AlInP₂ (112) [zincblende (110)] deposited on Si₃Ge (112) [diamond structure (110)] was studied in r²SCAN+rVV10, where its interface separation work (W_sep) equals 2.56 J/m^2, its smallest atom-to-atom distance between the two slabs equals 2.27 Å and its dipole-induced energy shift at the interface equals -0.33 eV.

Within r²SCAN+rVV10, As₂Te₃ (001) deposited on tetragonal GeO₂ (100) is found to have an interface separation energy of 0.231 J/m^2, a shortest nearest-neighbour distance across the interface of 2.96 Å and a dipole-induced potential shift at the interface of -0.701 eV.

Within r²SCAN+rVV10, Y₅Si₃ (0001) deposited on AlPO₄ (0001) (remark: this method failed a lab check: work of separation) is found to have an interface separation energy of 2.66 J/m^2.

Within r²SCAN+rVV10, Ta (100) deposited on Ni₃B (001) is found to have an interface separation energy of 5.45 J/m^2, a shortest nearest-neighbour distance across the interface of 2.28 Å and a ΔΦ (Ta relative to Ni₃B) of -1.32 eV.

Within r²SCAN+rVV10, Pnnm FeAs2(001) on Pnma LaYO3(110) is found to have an interface separation energy of 1.54 J/m^2, a shortest nearest-neighbour distance across the interface of 1.84 Å and a dipole-induced potential shift at the interface of 2.76 eV.

Within r²SCAN+rVV10, SnF₄ (001) deposited on SrTiO₃ (100) is found to have an interface separation energy of 0.63 J/m^2 and a shortest nearest-neighbour distance across the interface of 2.50 Å.

Within r²SCAN+rVV10, Dy (0001) deposited on CuAl₂ (110) is found to have an interface separation energy of 2.83 J/m^2, a shortest nearest-neighbour distance across the interface of 2.76 Å and a ΔΦ (Dy relative to CuAl₂) of -1.14 eV.

ZnO (10-10) deposited on triclinic HfZrO₄ (101) [baddeleyite (-101)] was studied in r²SCAN+rVV10, where its interface separation energy equals 1.82 J/m^2, its shortest nearest-neighbour distance across the interface equals 2.00 Å and its dipole-induced potential shift at the interface equals -0.420 eV.

Nb₄N₅ (100) deposited on Ag₃PS₄ (100) was studied in r²SCAN+rVV10 (remark: this method failed a lab check: work of separation), where its interface separation energy equals 1.39 J/m^2.

Ta₂Se₃ (10-1) deposited on NaInSe₂ (11-20) was studied in r²SCAN+rVV10 (remark: this method failed a lab check: work of separation), where its interface separation energy equals 0.431 J/m^2.

ZrIr₃ (111) deposited on CdAs₂ (100) was studied in r²SCAN+rVV10 (remark: this method failed a lab check: work of separation), where its interface separation energy equals 2.58 J/m^2.

Within r²SCAN+rVV10, InS (010) deposited on ZnSe (110) is found to have an interface separation energy of 0.781 J/m^2, a shortest nearest-neighbour distance across the interface of 2.26 Å and a dipole-induced potential shift at the interface of 0.996 eV.